Calculated properties

With r2SCAN meta-GGA, we obtain for GdSnGe (Cmcm) a formation energy per atom of -0.65 eV atom⁻¹. Calculations on AgBSe<sub>2</sub> (C2/c) with r2SCAN meta-GGA (remark: has imaginary modes) yield a minimum phonon frequency (negative if imaginary) of -36 cm^-1 and a frequency of the highest phonon mode of 708 cm^-1.